Simulation summary

According to rev-vdW-DF2, Ta<sub>4</sub>NbW in C2/m, #12 (+1.6% (010) biaxial strain) has a calculated band gap of 0.00 eV.

According to r2SCAN+U, rubidium sodium uranium chloride (RbNa2UCl6) in R3 has a cell volume per atom of 29.9 Å3/atom.

According to r2SCAN+rVV10, Sn2Sb2Se5 in P-3m1 has a m<sub>e</sub>* in the ab plane of 0.17 m_0 and an electron effective mass along [001] of 0.80 m_0.

At the r2SCAN level, CrPd4CuGa2 in P4/mmm shows a net magnetic moment μ of 0.56 Bohr magnetons per atom.

According to r2SCAN, Y2AgO4 in I4/mmm has a real part ε<sub>1</sub> of the complex permittivity for 633 nm light of 1.2 and an optical dielectric constant (imaginary part, 633 nm) of 0.27.

According to r2SCAN, TaVSb<sub>4</sub> in Cm, #8 has a C<sub>11</sub> of 223 GPa, a C<sub>12</sub> of 48.7 GPa, a C<sub>13</sub> of 31.2 GPa, a C<sub>22</sub> of 144 GPa, a C<sub>23</sub> of 56.8 GPa and a C<sub>33</sub> of 184 GPa.

According to r2SCAN, Ti<sub>3</sub>PtN in I4/mcm, #140 has an incompressibility of 212 GPa.

According to HSE06+SOC, electron transport in Y<sub>2</sub>MgF<sub>8</sub> in C2/m, #12 has a thermoelectric power at 600 K and a carrier density of 1e+18 cm⁻³ of -520 μV K⁻¹, a thermoelectric power at 600 K and a carrier density of 1e+19 cm⁻³ of -324 μV K⁻¹, a thermoelectric power at 600 K and a carrier density of 1e+20 cm⁻³ of -142 μV K⁻¹ and a thermoelectric power at 600 K and a carrier density of 1e+21 cm⁻³ of -68 μV K⁻¹.

According to r2SCAN, NaPrGeS4 in P21/m has a formation energy from the elements of -1.37 eV per atom.

At the r2SCAN level, Ti<sub>3</sub>RuIr<sub>2</sub> in P4/mmm, #123 shows an EFG V<sub>zz</sub> (Ru) of 9.01 ×10²¹ V/m², a η of the EFG at Ru of 0.00, a magnitude of the Ru quadrupole coupling constant of 100 MHz and a highest ν<sub>NQR</sub>(Ru) of 30.1 MHz.

According to r2SCAN+SOC, electrons in NiRhAs in P4/nmm (remark: The undoped crystal's own electrons and holes change the coefficient by 10 μV/K or more up to 10²¹ per cm³ at 300 K, up to 10²¹ at 600 K and up to 10²¹ at 900 K, and the second set's often at heavier doping and lower temperature too. Those values hang on the overlap, and on giving electrons and holes the same relaxation time. r2SCAN can close a real gap. HSE06 gives these bands no gap) has a thermoelectric power at 300 K and a carrier density of 1e+18 cm⁻³ of -5 μV K⁻¹, a thermoelectric power at 300 K and a carrier density of 1e+19 cm⁻³ of -5 μV K⁻¹, a thermoelectric power at 300 K and a carrier density of 1e+20 cm⁻³ of -5 μV K⁻¹ and a thermoelectric power at 300 K and a carrier density of 1e+21 cm⁻³ of -5 μV K⁻¹.

At the r2SCAN+rVV10 level, C18H11ClN2S in P-1 shows a hole effective mass m<sub>h</sub>* at 3° from [010] of 6.8 m_0 and an effective mass of holes at an angle of 9° to [101] of 40 m_0.